Computed values

We ran PBEsol on SrV2MoO8 (C2/m) (-1.5% biaxial strain in the (010) plane) and found that its magnetization M is 0.1 μB per atom.
We ran r2SCAN+rVV10 on orthorhombic MnRb2Te2 (Ibam) and found that its magnetization M is 0.0 μB per atom.